Simulation summary

We ran DFT-r2SCAN on CaY2Si3O10 (P-1) and found that its DOS effective mass m_d* of the conduction band is 0.53 m₀, its effective density of states in the conduction band at 300 K is 9.8e+18 per cm³, its splitting between the lowest and second-lowest conduction bands is 0.40 eV, its valence-band hole effective mass is 7.7 m₀, its hole DOS effective mass is 11 m₀ and its 300 K effective density of valence-band states N_V is 9.5e+20 per cm³.
When F incorporated on the Se sublattice in Ag2SnSeS2 (Cmc21) is calculated with r²SCAN+rVV10 with HSE06 band edges, the zero-phonon line for hole capture in charge state 0 is 0.57 eV, the d_FC (hole capture, initial charge state 0) is 0.19 eV, the ⟨ħω⟩ (h⁺ capture, initial q = 0) is 13 meV, the lower-bound Huang-Rhys factor for capture of a hole by the defect with charge 0 is 14.4, the classical hole capture barrier (q = 0) is 0.18 eV and the emission maximum assuming radiative hole capture by a center of charge 0 is 0.37 eV.
We ran r²SCAN+U on Pb2Cu7(AsO4)6 (P-1) and found that its size of the spin moment per copper atom with spin-orbit interaction included is 0.73 Bohr magnetons and its total spin mag. moment incl. SO coupling is 1.00 μB per formula unit.
We ran r²SCAN+rVV10 and r²SCAN on BiScS3 (P21/m) and found that its electron Fröhlich coupling constant is 1.63, its E_b (electron polaron) is 54 meV, its electron effective mass including polaronic renormalisation is 1.0 m₀, its Fröhlich coupling constant α for holes is 1.44, its hole-polaron binding energy E_b is 48 meV and its h⁺ polaron eff. mass is 0.80 m₀.
When Mo4SSe3Te4 (Cm) (at 2 GPa) is calculated with r²SCAN+rVV10, the a is 27.25 Å, the b is 3.383 Å, the c lattice constant is 5.853 Å, the volumetric mass density is 7.329 g/cm³, the mean nearest-neighbour (NN) spacing is 2.556 Å and the shortest S nearest-neighbour distance is 2.398 Å.
When Pb incorporated on the Bi sublattice in Bi6Ti3TeO18 (P1) (site 1a at 0 0 0, in the growth that favours it most) is calculated with r²SCAN with HSE06 band edges (remark: further charges may be stable), the formation energy ΔE_f with the Fermi level at the center of the bandgap is 0.35 eV.
We ran DFT-r2SCAN on Ce3Rh2Si2 (Pbcm) and found that its orbital-resolved DOS at E_F for Ce 5d (eV⁻¹ per Ce atom) is 0.46, its orbital-resolved DOS at E_F for Ce 4f (eV⁻¹ per Ce atom) is 1.51, its orbital-resolved DOS at E_F for Rh 4d (eV⁻¹ per Rh atom) is 0.25 and its orbital-resolved DOS at E_F for Si 3p (eV⁻¹ per Si atom) is 0.22.
When CaPtF5 (C2/c) is calculated with DFT-HSE06, the calculated band gap is 2.97 eV.